Computed values

Within MACE-MPA-0 (machine-learned potential), LiNbO3-type ZnGeO₃ in R3c, #161 (+5.4% shear, axes [11̄00] and [112̄0]) is found to have an energy relative to the unstrained cell of 9.054 meV/atom and a shear stress of 5.405 GPa. AgZn2WO6 in P1 was studied in r²SCAN, where its sizes of spin moments (with spin-orbit coupling, Ag) equals 0.42 μB.